Calculated properties

G0W0 from r2SCAN, with spin-orbit coupling where it matters, averaged at 300 K, over all directions run on BiMgZnSc3S8 [R3m], start: r²SCAN, carriers: holes finished: mean hole mass by G0W0 = 0.90 mₑ
G0W0 from r2SCAN, with spin-orbit coupling where it matters, averaged at 300 K, over all directions run on cubic Zn2Ge3O8 [P4332, #212] finished: mean hole mass by G0W0 = 3.28 mₑ